First-principles data

r²SCAN+U gives CuFe$_{2}$(AsO$_{4}$)$_{2}$(OH)$_{2}$ (P-1) (300 K) a cubic forces at classical thermal displacements percent of harmonic of 17.
DFT (r2SCAN) predicts that SrCa2SiO (P4/mmm) has a calculated band gap of 0.00 eV.
r²SCAN+U+rVV10 and HSE06 gives C$_{3}$H$_{3}$MnNaO$_{6}$ (P2$_{1}$3) (remark: signs depend on the cell's orientation) a piezoelectric stress coefficient (e14) of 0.09 C/m².
hybrid DFT (HSE06) gives TiNi$_{2}$Pt$_{2}$ (C2/m) a volume of 13.3 Å³ per atom.
DFT (r2SCAN) predicts that Sr$_{2}$Au$_{4}$Al$_{3}$Sn (P-4m2) has an absorption of a small sphere in water (400 to 700 nm) of 25 μm²/μm³ and an absorption of a small sphere in water (700 to 1350 nm) of 4.2 μm²/μm³.
r²SCAN+rVV10 gives La$_{4}$AuAsS$_{2}$ (P2/m) a states at the Fermi level of 0.67 per eV per atom.
hybrid DFT (HSE06) predicts that a B$_{i}$ center in amorphous O-Hf-Si-N (18.2 at.% Hf, 18.2 at.% Si and 18.2 at.% N, balance O) (site-averaged) (remark: this method missed its lab check in oxides; a learned potential made the glass) has a vertical level above valence band (charge +2 to +3) of 0.50 eV, a vertical level below conduction band (charge +2 to +3) of 3.84 eV, a vertical level above valence band (charge +2 to +1) of 3.71 eV and a vertical level below conduction band (charge +2 to +1) of 0.64 eV.
DFT (r2SCAN) predicts that scheelite-type LiBiF$_{4}$ has a static permittivity of 18.8.